{"compound": "USbTe", "space_group": "P4/nmm", "method": "DFT-HSE06", "total magnetic moment per formula unit [μB]": 2.81}
{"compound": "VSe2", "space_group": "#160", "method": "rVV10", "remark": "other calculations of this phase find no net moment", "magnetic moment [μB per formula unit]": 0.93}
{"compound": "NaOsO3", "space_group": "#167", "method": "DFT-r2SCAN", "total magnetic moment [μB per formula unit]": 0.00}
{"compound": "UCoP2", "space_group": "#139", "method": "DFT-HSE06", "remark": "another spin order may be lower", "magnetic moment per formula unit [μB]": 2.61}
{"compound": "Ni3Co4Al", "space_group": "#123", "method": "DFT-r2SCAN", "remark": "another spin order may be lower", "total magnetic moment per formula unit [μB]": 8.55}
{"compound": "SbAs3Te6", "space_group": "#8", "method": "r²SCAN+rVV10", "total magnetic moment per formula unit [μB]": 0.00}
{"compound": "Y2Cu2SeS3", "space_group": "#2", "method": "DFT-r2SCAN", "magnetic moment [μB/formula unit]": 0.00}
{"compound": "K3Np2PuSe6", "space_group": "C2/m", "method": "r²SCAN+rVV10", "net moment [μB/formula unit]": 13.00}
{"compound": "SiP2", "space_group": "Pnnm", "method": "r²SCAN+rVV10", "magnetic moment [μB/formula unit]": 0.00}
{"compound": "FePdPtCr2Te4", "space_group": "P3m1", "method": "DFT-r2SCAN", "remark": "the magnetic order is undecided", "total spin moment [μB/formula unit]": 2.82}
{"compound": "YTi2Rh2", "space_group": "#139", "method": "DFT-PBEsol", "total magnetic moment [μB per formula unit]": 0.00}
{"compound": "Lu3YTeSe5", "space_group": "#8", "method": "optB86b-vdW", "net magnetic moment [μB per formula unit]": 0.00}